[r2SCAN+rVV10] Sr2OIBr (C2/m): cell volume V = 646.6 Å³, number of formula units Z = 4
[r2SCAN] PaSi3 (Pm-3m): volume of the conventional unit cell = 68.96 Å³, number of formula units Z = 1
[PBEsol] double perovskite LiLa2OsO6: unit cell volume (20 atoms) = 245.3 Å³, volume per atom = 12.26 Å³
[rev-vdW-DF2] FeSe (P4/nmm) (remark: not the ground state; doubtful): unit cell volume = 72.57 Å³, number of atoms in the cell = 4, volume per atom = 18.14 Å³
[PET-OMAD-S (machine-learned potential)] Ag2CdS2 (P21/c): cell volume V = 196.9 Å³, number of atoms in the cell = 10, volume per atom = 19.69 Å³
[PBE+D3(BJ)] WMo2ReS8 (P-6m2): volume of the unit cell (12 atoms) = 205.9 Å³
[r2SCAN] Cu: volume of the conventional unit cell (4 atoms) = 46.03 Å³
[AM05] cubic antiperovskite Ca3GeO (Pm-3m): unit cell volume = 102.8 Å³, number of atoms in the cell = 5
[AM05] Y2Se3 (R-3c): volume of the unit cell (hexagonal axes) = 846.0 Å³, number of atoms in the cell = 30
[TM] ZnZr (P-3m1): volume of the conventional unit cell (4 atoms) = 76.53 Å³
[vdW-DF2] Ag2O3 (Fdd2): unit cell volume (Z = 8) = 561.2 Å³
[r2SCAN] BeSe (P42/mnm): unit cell volume = 144.5 Å³, number of atoms in the cell = 8
[r2SCAN] Mo (Im-3m): conventional cell volume = 31.35 Å³, number of atoms in the cell = 2, volume per atom = 15.67 Å³
[MACE-MPA-0 (machine-learned potential)] Ca2Bi3 (C2/m): unit-cell volume = 338.1 Å³, number of atoms in the cell = 10
[PBEsol] L21-TiNi2Al: cell volume = 198.0 Å³, number of formula units Z = 4
[vdW-DF2] Li2MoS4 (I-42m): unit cell volume = 361.9 Å³, number of atoms in the cell = 14
[PBEsol] cubic perovskite YAlO3 (Pm-3m): volume of the unit cell (Z = 1) = 49.53 Å³
[r2SCAN] Mg6Ti8N7 (R-3m): volume of the conventional unit cell (hexagonal axes, 63 atoms) = 831.0 Å³
[LDA] Mg5CdO6 (P-6m2): cell volume (Z = 1) = 141.2 Å³, volume per atom = 11.77 Å³
[MS2] LaAl (Cmcm): volume of the unit cell (Z = 8) = 415.2 Å³
[r2SCAN] SrCd2 (Imma): unit cell volume (12 atoms) = 347.2 Å³
[r2SCAN] SnGeSi6 (Cm): volume of the conventional unit cell = 353.0 Å³, number of atoms in the cell = 16
[PBE+U] Ca5EuAg3Si5 (Cm): unit-cell volume = 664.2 Å³, number of formula units Z = 2
[PBEsol] LiYF4 (P4/mmm): conventional cell volume = 71.76 Å³, number of atoms in the cell = 6, volume per atom = 11.96 Å³
[r2SCAN] SnTe3 (P4/mmm): unit cell volume (Z = 1) = 129.6 Å³
[PBE] RbLuS2 (R-3m): unit cell volume (hexagonal axes) = 318.7 Å³, number of atoms in the cell = 12
[SevenNet-0 (machine-learned potential)] Sc6Sn2O (P-3m1): cell volume V (9 atoms) = 179.5 Å³
[HSE12s] Au4Zn4Ge (I4/mmm): cell volume (18 atoms) = 297.2 Å³
[r2SCAN] CuInSn (P42/mmc): volume of the conventional unit cell = 128.4 Å³, number of atoms in the cell = 6
[r2SCAN] Fe6Pd (C2/m): cell volume (Z = 2) = 173.2 Å³, volume per atom = 12.37 Å³
[r2SCAN] Ti3WO8 (Immm): unit cell volume = 256.4 Å³, number of formula units Z = 2, volume per atom = 10.68 Å³
[r2SCAN] Mg2PtAs (P63/mmc): conventional cell volume = 143.7 Å³, number of atoms in the cell = 8, volume per atom = 17.96 Å³